First-principles data

Compound	Theory	kn [GPa/nm]	in-plane interlayer spring constant per unit area (k∥) [GPa/nm]	Interlayer gap d_gap (nucleus to nucleus) [Å]
two-layer Sb2Se2S slab	r2SCAN+rVV10	41.0	15.7	2.82